1. GaAl2P2As (I-4m2): GGA-PBE volume of the unit cell 262.9 Å³, number of atoms in the cell 12